{"formula": "ordered WTiS₃.₅Se₀.₅", "sg": "Pm", "xc": "rev-vdW-DF2", "unit cell volume (12 atoms) [Å³]": 227.5, "volume per atom [Å³]": 18.96}
{"formula": "C8H4N2", "sg": "P21/c", "xc": "rVV10", "unit cell volume [Å³]": 306.3, "number of atoms in the cell": 28}
{"formula": "Fe₂O₉RhSr₃", "sg": "P4/mmm", "xc": "r2SCAN", "unit cell volume [Å³]": 173.8, "number of formula units Z": 1}
{"formula": "CaMgN₃Ta", "sg": "C2", "xc": "HSE06", "unit cell volume (Z = 4) [Å³]": 334.4}
{"formula": "ordered PbSe₀.₂₅S₀.₇₅", "sg": "Pm3̄m", "xc": "PBE", "unit cell volume [Å³]": 222.6, "number of atoms in the cell": 8}
{"formula": "ZrNb2WC4", "sg": "C2/m", "xc": "PBEsol", "unit cell volume [Å³]": 178.3, "number of atoms in the cell": 16}
{"formula": "Hf₂N₂Sn₂Zr", "sg": "P6₃/mmc", "xc": "r2SCAN", "unit cell volume (Z = 2) [Å³]": 233.0, "volume per atom [Å³]": 16.64}
{"formula": "rock-salt scandium monoantimonide", "sg": "Fm3̄m", "xc": "r2SCAN+rVV10", "unit cell volume (8 atoms) [Å³]": 201.2}
{"formula": "C₃Sn", "sg": "P4̄m2", "xc": "PBE", "unit cell volume [Å³]": 41.62, "number of formula units Z": 1}
{"formula": "HfYB4", "sg": "Pmmm", "xc": "SevenNet-l3i5 (machine-learned potential)", "unit cell volume (Z = 1) [Å³]": 65.50}
{"formula": "GaMoO₃", "sg": "C2/c", "xc": "r2SCAN+U", "unit cell volume [Å³]": 520.0, "number of atoms in the cell": 40}
{"formula": "NaAl(AsO4)F", "sg": "C2/c", "xc": "r2SCAN", "unit cell volume (32 atoms) [Å³]": 353.6, "volume per atom [Å³]": 11.05}
{"formula": "Ag₄Hg₂OSSn₂Te₆", "sg": "Cm", "xc": "PBEsol", "unit cell volume [Å³]": 942.6, "number of formula units Z": 2}
{"formula": "HfN₂V", "sg": "Pmmm", "xc": "SevenNet-0 (machine-learned potential)", "unit cell volume [Å³]": 42.07, "number of atoms in the cell": 4}
{"formula": "Ba₂BiInO₆", "sg": "Fm3̄m", "xc": "MS0", "unit cell volume (40 atoms) [Å³]": 614.8}
{"formula": "AgNi₂S₄V", "sg": "P4̄2m", "xc": "r2SCAN+rVV10", "unit cell volume (Z = 1) [Å³]": 161.0}